Calculated properties

Calculations on melt-quenched amorphous Si0.65Al0.3Ca0.05O0.686N0.743 with r2SCAN+rVV10 (remark: a learned potential made the glass) yield a mass density of 2.892 g/cc, a modulus of elasticity of 167.550 GPa, an average coordination number of the cations of 4.176, an average distance between bonded atoms of 1.798 Å and a formation energy E_f of -2.009 eV atom⁻¹.
With r2SCAN, we obtain for CaZr4(PO4)6 (R-3) (at 300 K) a volumetric specific heat at constant volume of 1.86 MJ/(m³ K).
Calculations on BaCuFTe (P4/nmm, #129) with HSE06+SOC yield an intrinsic a-axis conductivity normalised by the relaxation time τ at 900 K of 0.00018 ×10¹⁸ per Ω m s and a ratio of c-axis electrical conductivity to relaxation time at 900 K without doping of 2.1e-05 ×10¹⁸ per Ω m s.
With r2SCAN+rVV10, we obtain for I-42d SiO2(001)/P213 RuSi(100) an ideal work of separation (W_sep) of 2.63 J/m^2, a shortest film–substrate distance of 1.70 Å and an interfacial dipole of 3.52 eV.
Calculations on CaNi9Y2 (R3m, #160) with r2SCAN yield an elastic stiffness constant C11 of 216 GPa, an elastic stiffness constant C12 of 108 GPa, an elastic stiffness constant C13 of 83.0 GPa, an elastic stiffness constant C33 of 234 GPa, an elastic stiffness constant C44 of 57.2 GPa and an elastic stiffness constant C14 of 10.1 GPa.
With r2SCAN+rVV10, we obtain for Hg2CdS3 (Cc) a total magnetic moment per atom of 0.00 μB/atom.
With HSE06, we obtain for ErAl3Ge3 (R-3) a thermal-conductivity-weighted median phonon mean free path at 300 K from HSE06 BTE calculations of 92.5 nm and a Γ_4ph/Γ_total of heat-carrying modes (300 K, BTE, HSE06) of 4.0 %.
With r2SCAN, we obtain for Cu2CdSnSe3S (Cm) (at 300 K) a 3rd-order/2nd-order force ratio in percent for thermal displacements with classical statistics of 23, a percentage contribution of four-phonon processes to the scattering of heat-carrying phonons of 18 and an off-diagonal contribution to lattice thermal conductivity in percent of 2.
Calculations on a Ta monovacancy in Ba2LaO6Ta (C2/m, #12) (defect formation energy minimized over growth conditions) with r2SCAN with HSE06 band edges (remark: further charges may be stable) yield a defect formation energy of the -4 charge state for EF at the valence band edge of 14.25 eV and a defect formation energy of the -5 charge state for EF at the valence band edge of 16.59 eV.
Calculations on Co2IrTa (P4/mmm, #123) with r2SCAN yield a K0 of 261 GPa.
Calculations on the (110) surface of half-Heusler MgCuBi (F-43m) (ending in MgCuBi over MgCuBi) with r2SCAN yield a work function of 3.96 eV.
Calculations on Co2Ag2Ir3 (Cm) with HSE06 (remark: doubtful: it relaxed to a cell whose proportions differ from the given one's by over 8%) yield a DOS within ~0.2 eV of EF of 0.327 states/eV per atom, a spin polarization ratio near the Fermi energy of -3.30 % and a maximum local spin moment of 2.345 Bohr magnetons.